DFT results

Compound; Space group; System; Theory; Result
two-layer pseudowollastonite (CaSiO3); C2/c; -; r²SCAN; "Frohlich constant for electrons 2.91; electron polaron binding energy 174 meV; m*_pol (electron) 0.88 mₑ; average LO phonon energy 57 meV"
zinc blende ZnS; F4̄3m; complex of a vacant S site and Na at the Zn position (Va_{S}–Na_{Zn}); HSE06; "metastable (+/0) defect level above the top of the valence band 2.22 eV; metastable (+/0) defect level below the bottom of the conduction band 1.15 eV; metastable (0/−) defect level above the top of the valence band 1.59 eV; metastable (0/−) defect level below the bottom of the conduction band 1.78 eV"
Sc/InAs (110) contact; -; -; r²SCAN; interfacial energy -3.04 J m-2
Al₂Sr₂Ge₃; C2/m; -; r²SCAN; volume 25.1 Å3/atom